| Crystal | Symmetry | Case | Functional | Remark | Result |
|---|---|---|---|---|---|
| chalcopyrite ZnGeSb2 | I-42d, #122 | - | GW (G0W0@HSE06) | - | calculated minimum direct band gap 0.67 eV; spectral weight of the quasiparticle peak at the VBM 0.77; Z(CBM) 0.77; calculated energy gap including spin-orbit interaction 0.49 eV; calculated minimum direct band gap with spin-orbit coupling 0.49 eV |
| inverse spinel magnesium gallium oxide | Imma, #74 | nitrogen-for-oxygen substitution, Wyckoff site 8i, x = 0.24, y = 0.25, z = 0.0 | r2SCAN with HSE06 band edges | - | PL band width W(300 K) for hole capture by the -1 state 0.66 eV |
| Ni4Ge3Si | Pm | - | r²SCAN | - | n(Si 3p) per atom summed over filled states 2.8; barycentre of the filled part of the Si 3p band referenced to the Fermi energy -4.40 eV |
| Sm contact to BP(110) | - | - | r2SCAN with HSE06 band edges | this method failed a lab check: a barrier's change between two contacts on one III–V crystal; this method failed a lab check: a barrier's change between two nitrides or other such compounds on Si or Ge; 4f levels left out | Φ_Bn 1.40 eV; Φ_Bp 0.54 eV |